[r2SCAN+U] Ba2FeAs2O6 (space group C2/m): 4p orbital population per As atom (occupied states) = 1.8, centroid of the occupied As 4p PDOS (E_VBM = 0) = -4.63 eV, 2p orbital population per O atom (occupied states) = 5.1, centroid of the occupied O 2p PDOS (E_VBM = 0) = -3.45 eV
[r2SCAN meta-GGA] CaIrGe2 (space group Immm): 5d orbital population per Ir atom (occupied states) = 8.2, band center ε_5d − EF of occupied Ir states = -2.80 eV, 4s orbital population per Ge atom (occupied states) = 1.5, band center ε_4s − EF of occupied Ge states = -8.61 eV, 4p orbital population per Ge atom (occupied states) = 3.0, band center ε_4p − EF of occupied Ge states = -3.10 eV
[r2SCAN meta-GGA] monoclinic Co2 Ge4 Tb3 (space group C2/m): 4p orbital population per Ge atom (occupied states) = 2.9, band center ε_4p − EF of occupied Ge states = -3.00 eV
[r2SCAN meta-GGA] orthorhombic La1 N1 O1 Sr1 (space group Pmma): 5d orbital population per La atom (occupied states) = 1.6, centroid of the occupied La 5d PDOS (E_VBM = 0) = -2.08 eV, 4f orbital population per La atom (occupied states) = 0.2, centroid of the occupied La 4f PDOS (E_VBM = 0) = -1.51 eV, 2p orbital population per O atom (occupied states) = 5.1, centroid of the occupied O 2p PDOS (E_VBM = 0) = -2.92 eV